{"formula": "CsNaWCl6", "sg": "P312, trigonal", "xc": "r2SCAN meta-GGA", "volume of the unit cell (9 atoms) [Å³]": 305.2}
{"formula": "Na3In3SeS5", "sg": "P31m, trigonal", "xc": "r2SCAN meta-GGA", "conventional cell volume [Å³]": 259.9, "number of atoms in the cell": 12, "volume per atom [Å³]": 21.66}
{"formula": "AgAsS", "sg": "Pnma, orthorhombic", "xc": "HSE06 hybrid DFT", "unit cell volume [Å³]": 284.0, "number of formula units Z": 4}
{"formula": "chalcopyrite BeSiAs2", "sg": "I-42d", "xc": "PET-OMAD-S (machine-learned potential)", "unit-cell volume (Z = 4) [Å³]": 300.8}